Computed values

We ran DFT (r2SCAN) on hexagonal In₉Pt₂Ba (space group No. 191) and found that its formation enthalpy is -0.42 eV atom⁻¹.